When Sr₅Pt₂Zn₅ (C2/m) is calculated with r²SCAN, the permittivity at 633 nm (ε1) is -7.6 and the permittivity at 633 nm (ε2) is 9.4.